ZnPt5 (space group P4/mmm)
functional: PET-OMat-S (machine-learned potential)
isotropic shear modulus μ (Hill approximation): 56.04 GPa
Young's modulus (Voigt–Reuss–Hill average): 154.9 GPa
C11: 326.4 GPa
C12: 134.9 GPa
C13: 195.5 GPa
C33: 258.7 GPa

Ti5LuHfSc (space group Amm2)
functional: MACE-MPA-0 (machine-learned potential)
isotropic shear modulus μ (Hill approximation): 42.59 GPa
Young's modulus (Voigt–Reuss–Hill average): 111.1 GPa
Poisson's ratio (Voigt–Reuss–Hill average): 0.305
longitudinal acoustic velocity (polycrystalline average): 4.747 km s⁻¹
transverse elastic wave velocity in the polycrystal: 2.515 km s⁻¹
elastic Debye temperature θD: 310.1 K

NiNb2 (space group P4/nmm)
functional: SevenNet-l3i5 (machine-learned potential)
isotropic shear modulus μ (Hill approximation): 46.09 GPa
Young's modulus (Voigt–Reuss–Hill average): 129.3 GPa
C11: 266.0 GPa
C12: 198.4 GPa
C13: 193.1 GPa
C33: 295.4 GPa

Zn2Ca3Sr2 (space group C2/m)
functional: PET-MAD-S 1.6 (machine-learned potential)
isotropic shear modulus μ (Hill approximation): 8.91 GPa
Young's modulus (Voigt–Reuss–Hill average): 22.99 GPa
Poisson's ratio (Voigt–Reuss–Hill average): 0.290
longitudinal acoustic velocity (polycrystalline average): 3.288 km s⁻¹
transverse elastic wave velocity in the polycrystal: 1.789 km s⁻¹
elastic Debye temperature θD: 179.4 K

B5NPAs3 (space group Imm2)
functional: MACE-MPA-0 (machine-learned potential)
isotropic shear modulus μ (Hill approximation): 69.39 GPa
Young's modulus (Voigt–Reuss–Hill average): 180.9 GPa
Poisson's ratio (Voigt–Reuss–Hill average): 0.304
empirical-model Hv: 10.48 GPa
longitudinal acoustic velocity (polycrystalline average): 7.388 km s⁻¹
transverse elastic wave velocity in the polycrystal: 3.922 km s⁻¹

Co5MoWNb (space group Amm2)
functional: PET-OMat-S (machine-learned potential)
isotropic shear modulus μ (Hill approximation): 75.26 GPa
Young's modulus (Voigt–Reuss–Hill average): 203.4 GPa
Poisson's ratio (Voigt–Reuss–Hill average): 0.351
longitudinal acoustic velocity (polycrystalline average): 5.471 km s⁻¹
transverse elastic wave velocity in the polycrystal: 2.619 km s⁻¹
elastic Debye temperature θD: 376.6 K

YScAgIn (space group F-43m)
functional: SevenNet-l3i5 (machine-learned potential)
isotropic shear modulus μ (Hill approximation): 14.01 GPa
Young's modulus (Voigt–Reuss–Hill average): 39.14 GPa
C11: 75.84 GPa
C12: 56.56 GPa
C44: 18.00 GPa
Poisson's ratio (Voigt–Reuss–Hill average): 0.396

VAs2 (space group C2/m)
functional: PBEsol
isotropic shear modulus μ (Hill approximation): 103.6 GPa
Young's modulus (Voigt–Reuss–Hill average): 247.5 GPa
Poisson's ratio (Voigt–Reuss–Hill average): 0.195
longitudinal acoustic velocity (polycrystalline average): 6.197 km s⁻¹
transverse elastic wave velocity in the polycrystal: 3.815 km s⁻¹
elastic Debye temperature θD: 501.3 K